PBEsol+DMFT predicts that Hf substituting for In in wolframite-type InVO4 (P2/c) (1 in 4) has a largest lasting magnetic moment of any d shell in the paramagnetic regime of 0.957 μB and a max. instantaneous d moment of 1.606 μB.